DFT results

Compound  Space group  Method  Result
C14H10N2O  P-1  r2SCAN+SOC  valence spin splitting 0.00 meV; valence spin splitting coefficient α 0.00 eV Å; conduction spin splitting 0.00 meV; conduction spin splitting coefficient α 0.00 eV Å
C24H24O2S6  P-1  r2SCAN+SOC  valence spin splitting 0.00 meV; valence spin splitting coefficient α 0.00 eV Å; conduction spin splitting 0.00 meV; conduction spin splitting coefficient α 0.00 eV Å
C11H14N4O2  P1  r2SCAN+SOC  valence spin splitting 0.00 meV; conduction spin splitting 0.00 meV
C30H28S2  P-1  r2SCAN+SOC  valence spin splitting 0.00 meV; valence spin splitting coefficient α 0.00 eV Å; conduction spin splitting 0.00 meV; conduction spin splitting coefficient α 0.00 eV Å
LiSrScCl6  P-31c  r2SCAN+SOC  valence spin splitting 0.00 meV; valence spin splitting coefficient α 0.00 eV Å; conduction spin splitting 0.00 meV; conduction spin splitting coefficient α 0.00 eV Å
Fr3La(AsO4)2  P-3m1  r2SCAN+SOC  valence spin splitting 0.00 meV; valence spin splitting coefficient α 0.00 eV Å; conduction spin splitting 0.00 meV; conduction spin splitting coefficient α 0.00 eV Å
Na2ZrGe2O7  P-1  r2SCAN+SOC  valence spin splitting 0.00 meV; valence spin splitting coefficient α 0.00 eV Å; conduction spin splitting 0.00 meV; conduction spin splitting coefficient α 0.00 eV Å
NaRa4B3N6  Im-3m  r2SCAN+SOC  valence spin splitting 0.00 meV; valence spin splitting coefficient α 0.00 eV Å; conduction spin splitting 0.00 meV; conduction spin splitting coefficient α 0.00 eV Å
AcAlTeO6  P-31c  r2SCAN+SOC  valence spin splitting 0.00 meV; valence spin splitting coefficient α 0.00 eV Å; conduction spin splitting 0.00 meV; conduction spin splitting coefficient α 0.00 eV Å
Bi2O2S  C2/c  r2SCAN+SOC  valence spin splitting 0.00 meV; valence spin splitting coefficient α 0.00 eV Å; conduction spin splitting 0.00 meV; conduction spin splitting coefficient α 0.00 eV Å
Rb2Li2HfSe4  C2/m  r2SCAN+SOC  valence spin splitting 0.00 meV; valence spin splitting coefficient α 0.00 eV Å; conduction spin splitting 0.00 meV; conduction spin splitting coefficient α 0.00 eV Å
BaMg5Sb4  P-3m1  r2SCAN+SOC  valence spin splitting 0.00 meV; valence spin splitting coefficient α 0.00 eV Å; conduction spin splitting 0.00 meV; conduction spin splitting coefficient α 0.00 eV Å